Simulation summary

GaBNP [No. 156] (+3.6% biaxial strain in the (0001) plane) was studied in AM05, where its energy relative to the unstrained structure equals 35.83 meV atom⁻¹ and its average in-plane stress (tensile positive) equals 12.79 GPa.
Within PET-OMAD-S (machine-learned potential), AuCuSn2 [C2/m] (-1% uniaxial strain along [001]) is found to have an energy relative to the unstrained structure of 0.665 meV atom⁻¹ and a longitudinal stress in uniaxial tension (+) or compression (−) of -1.123 GPa.
O3-NaCoO2 [No. 166] (+0.5% biaxial strain in the (0001) plane) was studied in DFT-PBEsol, where its energy relative to the unstrained structure equals 0.450 meV atom⁻¹ and its average in-plane stress (tensile positive) equals 1.854 GPa.
cadmoselite (CdSe) (-2% biaxial strain in the (0001) plane) was studied in PET-OMat-S (machine-learned potential), where its energy relative to the unstrained structure equals 6.010 meV atom⁻¹ and its average in-plane stress (tensile positive) equals -1.594 GPa.
Within DFT-PBEsol, Ba2ZnSb2 [No. 72] (-1% biaxial strain in the (001) plane) is found to have an energy relative to the unstrained structure of 1.971 meV atom⁻¹ and an average in-plane stress (tensile positive) of -0.899 GPa.
Within PET-MAD-S 1.6 (machine-learned potential), MgHfSi2O7 [No. 5] (+1.2% biaxial strain in the (010) plane) is found to have an energy relative to the unstrained structure of 2.473 meV atom⁻¹ and an average in-plane stress (tensile positive) of 2.905 GPa.
Within PET-OMAD-S+D3(BJ) (machine-learned potential), CdZnSe2 [No. 160] (+3% biaxial strain in the (0001) plane, other dimensions held) is found to have an energy relative to the unstrained structure of 17.33 meV atom⁻¹ and an average in-plane stress (tensile positive) of 3.558 GPa.
ScAlN2 [No. 166] (-2.4% biaxial strain in the (0001) plane) was studied in AM05, where its energy relative to the unstrained structure equals 21.38 meV atom⁻¹ and its average in-plane stress (tensile positive) equals -14.90 GPa.